Computed values

Li$_{2}$Ti$_{2}$Ir$_{2}$GaSi (space group P$\bar{4}$m2) by r2SCAN meta-GGA -> distance between the nearest iridium and silicon atoms 2.57 Å, distance between the nearest titanium and iridium atoms 2.57 Å, distance between the nearest lithium and titanium atoms 2.60 Å, distance between the nearest lithium and gallium atoms 2.61 Å
PrMo$_{2}$Si$_{2}$C (space group P4/mmm) by r2SCAN meta-GGA -> interband part of Im ε(ω) at a photon energy of 3 eV 17, interband part of Im ε(ω) at a photon energy of 5 eV 9.5
Ga$_{4}$GeSb$_{2}$Se (space group I$\bar{4}$2m), conduction electrons by HSE06 + SOC -> 300 K Seebeck coefficient when doped to 1e+18 carriers per cubic centimeter -290 μV/K, 300 K Seebeck coefficient when doped to 1e+19 carriers per cubic centimeter -139 μV/K, 300 K Seebeck coefficient when doped to 1e+20 carriers per cubic centimeter -45 μV/K
Cs2PtH6 (space group Fm-3m) by r2SCAN meta-GGA -> compression modulus 14 GPa
ordered Sc$_{0.5}$In$_{0.5}$N (space group P4/nmm), ε$_{biax}$ = +1.5% in the (001) plane, all other strains zero by SCAN -> calculated minimum direct band gap 1.046 eV
ordered BeSe$_{0.5}$S$_{0.5}$ (space group I$\bar{4}$2d) by r2SCAN meta-GGA -> average energy of the polar longitudinal-optic modes 77 meV
SnPtS$_{2}$Te$_{2}$ (space group P2/m), same cell size and shape as TiPtS$_{2}$Te$_{2}$ by DFT-LDA (remark: doubtful: it relaxed to a cell whose proportions differ from the given one's by over 8%) -> D(E) averaged from about 0.2 eV below to about 0.2 eV above E$_{F}$ 0.374 states/eV per atom
W$_{2}$Ru$_{4}$IrPt (space group Amm2) by HSE06 hybrid DFT -> calculated VBM–CBM gap 0.00 eV
SrYF$_{5}$ (space group C2/c) by r2SCAN meta-GGA -> average electron effective mass 0.95 mₑ
Mg2SnSiP4 (space group I-4) by r2SCAN meta-GGA -> calculated density 2.90 g/cm³, decomposition energy (negative if stable) 4 meV/atom, atomization energy per atom 3.58 eV per atom
amorphous As13Ge10Te77 by r2SCAN with HSE06's shift (remark: a learned potential made the glass; this method failed a lab check: Tauc gap, between like materials) -> calculated E$_{g}$ (Tauc) 0.622 eV
Rb5Li6B11O22 (space group C2) by vdW-DF2 -> a-axis lattice constant 11.833 Å, lattice parameter b 7.177 Å, c-axis lattice parameter 14.028 Å, β angle 107.22 degrees